DFT results

Q: What does r²SCAN give for orthorhombic CaZn5Al7 (Imm2)?
A: The lightness (L*) is 92, the CIELAB a* is 0.00, the CIELAB yellow-blue coordinate b* is 1 and the C*_ab is 1.

Q: What does r²SCAN+rVV10 give for tetragonal Ba2MgZnBi4 (I-4m2)?
A: The lightness (L*) is 66, the CIELAB a* is -1, the CIELAB yellow-blue coordinate b* is -11 and the C*_ab is 11.

Task: estimate the r²SCAN result for tetragonal Ca2Zn3Ga4Si (P-4m2).
Answer: lightness (L*) 81, CIELAB a* -2, CIELAB yellow-blue coordinate b* -2 and C*_ab 2

Q: What does r²SCAN give for monoclinic Sc3BiPO (P2_1/m)?
A: The lightness (L*) is 69, the CIELAB a* is -3, the CIELAB yellow-blue coordinate b* is 0.00 and the C*_ab is 3.

Q: What does r²SCAN give for Sc5MgRh6 (Immm)?
A: The lightness (L*) is 75, the CIELAB a* is 5, the CIELAB yellow-blue coordinate b* is 19 and the C*_ab is 20.

Q: What does r²SCAN give for tetragonal TaIr4Al5 (P4/mmm)?
A: The lightness (L*) is 77, the CIELAB a* is 1, the CIELAB yellow-blue coordinate b* is 8 and the C*_ab is 8.

Task: estimate the r²SCAN result for hexagonal Ca3Ag3SiP2 (P-62m).
Answer: lightness (L*) 70, CIELAB a* -2, CIELAB yellow-blue coordinate b* -8 and C*_ab 8

Q: What does r²SCAN give for hexagonal BaPt2Zn3 (P6/mmm)?
A: The lightness (L*) is 80, the CIELAB a* is 3, the CIELAB yellow-blue coordinate b* is 14 and the C*_ab is 15.

Task: estimate the r²SCAN result for tetragonal LaRh2Zn4 (P4_2/mnm).
Answer: lightness (L*) 81, CIELAB a* -2, CIELAB yellow-blue coordinate b* 3 and C*_ab 3

Task: estimate the r²SCAN result for trigonal Nb4Ga2CN (P-3m1).
Answer: lightness (L*) 77, CIELAB a* 3, CIELAB yellow-blue coordinate b* -1 and C*_ab 3

Task: estimate the r²SCAN result for tetragonal Mn5FeCo4 (P4/mmm).
Answer: lightness (L*) 75, CIELAB a* 1, CIELAB yellow-blue coordinate b* -4 and C*_ab 5

Q: What does r²SCAN give for Ca2Ni2Zn (C2/c)?
A: The lightness (L*) is 81, the CIELAB a* is 0.00, the CIELAB yellow-blue coordinate b* is 4 and the C*_ab is 4.